Within r2SCAN, the amorphous Si3N4/4H-SiC interface (remark: a learned potential made the glass) is found to have an insulator density of 2.77 g/cm³ and an insulator's optical permittivity of 3.87.

amorphous Hf0.9Al0.1O1.95 on monolayer WS2 was studied in r2SCAN (remark: a learned potential made the glass; this method failed its lab check), where its insulator density equals 8.418 g/cm³ and its insulator's optical permittivity equals 3.997.

amorphous Ga0.7Y0.3O1.5 on GaN was studied in r2SCAN (remark: a learned potential made the glass), where its insulator density equals 4.977 g/cm³ and its insulator's optical permittivity equals 3.458.

Within r2SCAN, the amorphous MgxBa1−xO (x = 0.6)/Si interface (remark: a learned potential made the glass; this method failed its lab check) is found to have an insulator density of 4.211 g/cm³ and an insulator's optical permittivity of 3.253.

Within r2SCAN, the amorphous Sn0.7Ta0.3O2.15/GaN interface (remark: a learned potential made the glass) is found to have an insulator density of 6.487 g/cm³ and an insulator's optical permittivity of 3.886.